DFT results

* monoclinic MgSb₂Se₄ (C2/m), valence-band holes: r2SCAN + SOC (remark: The undoped crystal's own electrons and holes change the coefficient by 10 μV/K or more up to 10¹⁸ per cm³ at 900 K, and the second set's often at heavier doping and lower temperature too. Those values hang on the gap, and on giving electrons and holes the same relaxation time. r2SCAN usually makes a gap too narrow. HSE06 gives these bands a gap of 1.21 eV) Seebeck coefficient at 900 K (doping 1e+18 per cm³) 534 μV/K, Seebeck coefficient at 900 K (doping 1e+19 per cm³) 438 μV/K, Seebeck coefficient at 900 K (doping 1e+20 per cm³) 249 μV/K, Seebeck coefficient at 900 K (doping 1e+21 per cm³) 112 μV/K
* hexagonal Sc₂O₂S (scandium oxysulfide) (P6₃/mmc), electron transport: HSE06 + SOC Seebeck coefficient at 900 K (doping 1e+18 per cm³) -661 μV/K, Seebeck coefficient at 900 K (doping 1e+19 per cm³) -463 μV/K, Seebeck coefficient at 900 K (doping 1e+20 per cm³) -269 μV/K, Seebeck coefficient at 900 K (doping 1e+21 per cm³) -102 μV/K
* rock-salt lanthanum phosphide (Fm3̄m), valence-band holes: HSE06 + SOC Seebeck coefficient at 900 K (doping 1e+18 per cm³) -56 μV/K, Seebeck coefficient at 900 K (doping 1e+19 per cm³) -30 μV/K, Seebeck coefficient at 900 K (doping 1e+20 per cm³) 158 μV/K, Seebeck coefficient at 900 K (doping 1e+21 per cm³) 133 μV/K
* RbCa2Ta3O10 (P4/mmm), electrons: r2SCAN + SOC Seebeck coefficient at 900 K (doping 1e+18 per cm³) -547 μV/K, Seebeck coefficient at 900 K (doping 1e+19 per cm³) -350 μV/K, Seebeck coefficient at 900 K (doping 1e+20 per cm³) -166 μV/K